First-principles data

Ta5Co in P2/m by rev-vdW-DF2 (remark: another spin order may be lower) -> total magnetic moment 0.60 μB per formula unit
SrHI in P4/nmm, tetragonal by r2SCAN+rVV10 -> total magnetic moment 0.00 μB/formula unit
Mn3Si in Fm-3m, cubic by BLYP -> net magnetic moment 1.01 μB/formula unit
GdCdAsO in P4/nmm by v2-sregTM (remark: another spin order may be lower) -> net magnetic moment per f.u. 7.00 Bohr magnetons